First-principles data

| Crystal | Symmetry | Method | Result |
|---|---|---|---|
| TeF4 | P212121 | r2SCAN+D4 | volume of the conventional unit cell (Z = 4) 294.6 Å³ |
| GaInAsBi | P3m1 | PET-OMat-S (machine-learned potential) | volume of the unit cell (Z = 3) 379.5 Å³ |
| Zr6RuSe2 | P-62m | PET-OMat-S (machine-learned potential) | unit cell volume (9 atoms) 180.2 Å³ |
| CsTc(SO4)2 | P-3 | DFT-r2SCAN | volume of the conventional unit cell (12 atoms) 185.3 Å³ |
| Y3MoO6 | Ia-3 | DFT-HSE06 | cell volume V 1126 Å³; number of formula units Z 8 |
| Ca5CAs2 | P21 | DFT-r2SCAN | unit-cell volume 1227 Å³; number of atoms in the cell 48 |
| TaAl3 | P4/mmm | DFT-r2SCAN | unit-cell volume 65.68 Å³; number of atoms in the cell 4; volume per atom 16.42 Å³ |
| ThCo3Ni2 | P6/mmm | DFT-r2SCAN | volume of the conventional unit cell 84.12 Å³; number of formula units Z 1 |